[DFT-HSE06] monoclinic hafnium oxide, complex of a N dopant on an O site and a Ta dopant on a Hf site: binding energy (positive if they attract) (Fermi level at mid-gap) = 0.60 eV, binding energy (positive if they attract) (Fermi level at the conduction band's bottom) = -0.21 eV, binding energy (positive if they attract) (between neutral defects) = 3.58 eV